## HfB2O5 (Fdd2)
r²SCAN results
total magnetic moment: 0.00 μB per formula unit

## mercury diiodate (#143)
r2SCAN+rVV10 results
total magnetic moment: 0.00 μB per formula unit

## LiPdF6 (R-3)
r²SCAN results
total magnetic moment: 1.00 μB per formula unit

## actinium sesquioxide (#164)
r²SCAN results
total magnetic moment: 0.00 μB per formula unit